DFT results

- Cd2Si [Fm-3m]: PET-OMAD-S (machine-learned potential) speed of sound (longitudinal, polycrystalline) 3.596 km/s, vt (polycrystal) 1.520 km/s, Debye temperature derived from elastic moduli 184.1 K
- cubic Cu₃NaS₄Ti [No. 215]: PET-OMat-S (machine-learned potential) speed of sound (longitudinal, polycrystalline) 4.680 km/s, vt (polycrystal) 2.250 km/s, Debye temperature derived from elastic moduli 277.6 K
- orthorhombic Cs₂LiNaSeTe [No. 24]: PBEsol speed of sound (longitudinal, polycrystalline) 2.675 km/s, vt (polycrystal) 1.460 km/s, Debye temperature derived from elastic moduli 150.1 K
- NpAl2 [P6/mmm]: PBEsol speed of sound (longitudinal, polycrystalline) 4.309 km/s, vt (polycrystal) 2.568 km/s, Debye temperature derived from elastic moduli 322.1 K